Computed values

Crystal, Symmetry, Functional, Result, experiment
cubic TcSi, Pm-3m, PBEsol, D_calc 8.21 g/cm^3; density of states at the Fermi level 0.67 per eV per atom, TcSi (P213): density 7.848 g/cm³ (X-ray)
PbI2, Cmmm, PBE, D_calc 5.28 g/cm^3; energy relative to competing phases 84 meV/atom; cohesive energy of the solid 2.45 eV atom⁻¹, "PbI2 (2H, P-3m1): density 6.16 g/cm³; PbI2 (P-3m1): cohesive energy 139.7 kcal/mol"
rhombohedral ordered In0.5Ga0.5O, R-3m, PBEsol, D_calc 7.089 g/cm^3; mean distance to the closest neighbouring atom 2.066 angstrom; a-axis length 2.994 angstrom; unit-cell edge length c 19.60 angstrom; mean distance between the indium site and the 2 closest atoms 2.253 angstrom, -
PdTl2, I4/mcm, PBEsol, D_calc 13.16 g/cm^3; density of states at the Fermi level 0.40 per eV per atom, -
monoclinic zinc metaborate (ZnB2O4), Pc, r2SCAN, D_calc 4.28 g/cm^3; cohesive energy of the solid 5.91 eV atom⁻¹, ZnB2O4 (phase not stated): density 4.2 g/cm³ (single crystal)
cubic NbV2, Fd-3m, PBE, D_calc 7.07 g/cm^3; cohesive energy of the solid 5.96 eV atom⁻¹; density of states at the Fermi level 1.91 per eV per atom, -
monoclinic Sr2ZnWN4, P21/m, r2SCAN, D_calc 6.67 g/cm^3; cohesive energy of the solid 5.00 eV atom⁻¹, -
trigonal SbTe2, P-3m1, r2SCAN+rVV10, D_calc 6.58 g/cm^3; energy relative to competing phases 64 meV/atom; cohesive energy of the solid 2.64 eV atom⁻¹; density of states at the Fermi level 0.68 per eV per atom, -
hexagonal Dy2Tl, P63/mmc, PBE, D_calc 10.31 g/cm^3; energy relative to competing phases 19 meV/atom; density of states at the Fermi level 1.20 per eV per atom, -
orthorhombic K2PdAs2, Cmcm, r2SCAN, D_calc 3.79 g/cm^3; energy relative to competing phases 177 meV/atom; cohesive energy of the solid 2.76 eV atom⁻¹; density of states at the Fermi level 0.39 per eV per atom, -
hexagonal YbAg5, P63mc, r2SCAN, D_calc 10.05 g/cm^3; energy relative to competing phases 11 meV/atom; cohesive energy of the solid 2.89 eV atom⁻¹; density of states at the Fermi level 0.53 per eV per atom, -
tetragonal CuCd2GaTe4, I-42m, r2SCAN+rVV10, D_calc 5.89 g/cm^3; energy relative to competing phases 24 meV/atom; cohesive energy of the solid 2.87 eV atom⁻¹, -